[DFT-LDA] Zn2GeO4 [Imma]: cell volume V = 571.7 Å³, number of formula units Z = 8
[r2SCAN+SOC] La₂Cu [Pnnm]: conventional cell volume (6 atoms) = 191.7 Å³, volume per atom = 31.95 Å³
[r2SCAN+rVV10] HgSe [P42/mnm]: conventional cell volume (8 atoms) = 244.2 Å³
[PBE+D3(BJ)] ferruccite (NaBF4) [Cmcm]: conventional cell volume = 289.3 Å³, number of atoms in the cell = 24
[r2SCAN meta-GGA] Sr4CaTi4VN10 [P21/m]: unit cell volume (Z = 2) = 565.2 Å³, volume per atom = 14.13 Å³
[PET-OMAD-S (machine-learned potential)] cubic SiAs₂: cell volume = 219.2 Å³, number of formula units Z = 4
[r2SCAN meta-GGA] AuCu3-type ScGa₃: cell volume = 67.64 Å³, number of atoms in the cell = 4
[r2SCAN meta-GGA] ordered Zr₀.₅Ti₀.₅O₂ [I-4m2]: volume of the unit cell (12 atoms) = 154.9 Å³, volume per atom = 12.91 Å³
[DFT-LDA] rhombohedral graphite (C): unit cell volume (hexagonal axes, 6 atoms) = 51.54 Å³
[r2SCANh] Lu₁₅ScTi₇GeO₄₀ [P1]: conventional cell volume (64 atoms) = 881.9 Å³, volume per atom = 13.78 Å³
[r2SCAN+U] HfTi₂O₅ [Cmc2₁]: unit cell volume (Z = 4) = 408.3 Å³
[r2SCAN+rVV10] BaOsNbO₆ [P312]: unit cell volume (Z = 1) = 137.7 Å³
[r2SCAN+rVV10] Cs₆ZnS₄ [P6₃mc]: unit cell volume = 789.6 Å³, number of formula units Z = 2
[r2SCAN meta-GGA] LiNi₂Si₂ [I4/mmm]: unit cell volume = 133.8 Å³, number of formula units Z = 2
[DFT (PBEsol)] Ti6C3O2 [C2/m]: conventional cell volume (Z = 2) = 232.2 Å³
[DFT-LDA] HfPSe [Immm]: volume of the conventional unit cell = 214.5 Å³, number of formula units Z = 4, volume per atom = 17.87 Å³